Calculated properties

| Crystal | Symmetry | Case | Functional | Remark | Result |
|---|---|---|---|---|---|
| MgBe₁₅Ge₁₆P₃₂ | P4̄ | - | HSE06 hybrid DFT | - | density 3.40 g/cm³; energy above competing phases 11 meV/atom |
| Hf3Cu4Ge4 | Immm | - | r2SCAN meta-GGA | - | plasma frequency 3.67 eV; rms Fermi velocity 4.46 ×10⁵ m/s; resistivity times mean free path 17.8 ×10⁻¹⁶ Ω m²; lowest plasma frequency 3.27 eV; highest plasma frequency 4.21 eV; resistivity times mean free path along best axis 13.7 ×10⁻¹⁶ Ω m² |
| lead mercury tin sulfide Pb₂HgSnS₄ | Pmm2 | - | DFT (PBEsol) | - | formation energy -0.4 eV per atom |
| intermetallic Y₈PdCu₂ | C2/m | - | r2SCAN meta-GGA | - | volume 26 Å³ per atom |
| niobium selenide NbSe | P6̄m2 | - | MACE-MPA-0 (machine-learned potential) | without LO-TO splitting | highest zone-center phonon frequency 194 cm⁻¹ |
| K₃LaSb₂O₆ | P3̄m1 | - | r2SCAN meta-GGA | - | bulk modulus 40 GPa |
| Hf₆P₂As | P6̄2m | - | MS-B86bl | doubtful: it includes the strain energy of another functional's geometry | formation energy -0.8 eV per atom |
| ytterbium tantalum oxide Yb₃TaO₆ | C2/m | - | r2SCAN meta-GGA | - | electrons per atom (filled shells, Yb 5d) 0.9; band centre from the Fermi level (filled shells, Yb 5d) -5.97 eV; electrons per atom (filled shells, Yb 4f) 13.6; band centre from the Fermi level (filled shells, Yb 4f) -0.70 eV; electrons per atom (filled shells, Ta 5d) 2.4; band centre from the Fermi level (filled shells, Ta 5d) -6.99 eV |
| Al₅As₃SeS₂ | Pmc2₁ | - | r²SCAN+rVV10 | - | shear modulus 29 GPa; Young's modulus 74 GPa |
| calcium titanium oxide CaTi₂O₄ | I4₁/a | - | r²SCAN+U | - | gap slope with pressure -5.9 meV/GPa; calculated gap slope with log volume 0.87 eV; calculated least direct gap slope with log volume 1.10 eV; log moment slope with log volume 0.38; hydrostatic bulk modulus 147 GPa |
| rhombohedral BiAlO₃ | - | - | r2SCAN meta-GGA | - | mean on site force constant (Bi) 193 N/m; mean on site force constant (Al) 280 N/m; mean on site force constant (O) 199 N/m |
| cesium lithium manganese oxide Cs₂LiMnO₄ | Cmc2₁ | 300 K | r²SCAN+U | - | lattice thermal conductivity within one 100 nm grain (a) 1.2 W/(m K); lattice thermal conductivity within one 100 nm grain (b) 0.59 W/(m K); lattice thermal conductivity within one 100 nm grain (c) 0.89 W/(m K) |